Computed values

compound; symmetry; case; functional; remark; result
HoYO2Te; P2_1/m; -; r²SCAN; -; "occupation n_5d per Ho atom 1.4; occupied Ho 5d band centre relative to the VBM -4.06 eV; occupation n_4d per Y atom 1.4; occupied Y 4d band centre relative to the VBM -4.06 eV; occupation n_2p per O atom 4.9; occupied O 2p band centre relative to the VBM -4.16 eV"
TaNb14Sn; P4/mmm; -; r²SCAN; -; "unscreened Drude ħω_p 5.31 eV; lowest-energy plasmon 20.68 eV; plasmonic FOM (−Re ε/Im ε) at 633 nm 0.46; solar absorptivity of the opaque material 33 %; luminous transmittance of a 10 nm thick film 24 %; energy width ΔE of the hyperbolic window 0.00 eV"
Mn4Co3Rh; I4/mmm; -; r²SCAN; -; "wavelength of the reflectance dip 740 nm; reflectance at the local minimum of the reflection spectrum 40 %"
TiTaCo; Fmmm; -; r²SCAN; -; "bare plasma frequency ωpl 2.79 eV; r.m.s. Fermi speed 2.32 ×10⁵ m/s; ρ0λ product 15.9 ×10⁻¹⁶ Ω m²; minimum plasma frequency 2.66 eV; Drude plasma energy (maximum over directions) 2.88 eV; ρλ product along the best axis 15.0 ×10⁻¹⁶ Ω m²"
WRh4Pt4; I4/mmm; -; LDA; doubtful: it includes the strain energy of another functional's geometry; formation energy -0.2 eV atom⁻¹
V2Co3Ni3; Pmmm; -; r²SCAN; -; "unscreened Drude ħω_p 3.30 eV; minimum unscreened ħω_p over polarizations 2.95 eV; lowest-energy plasmon 11.30 eV; plasmonic FOM (−Re ε/Im ε) at 633 nm 0.14; solar absorptivity of the opaque material 33 %; luminous transmittance of a 10 nm thick film 9 %"
C15H15N3O3S; P-1; -; r2SCAN+rVV10; -; formation energy -0.2 eV atom⁻¹
zinc telluride (ZnTe); F-43m; Cl-for-Te substitution; HSE06; shallow levels aren't counted; most positive stable net charge 1 e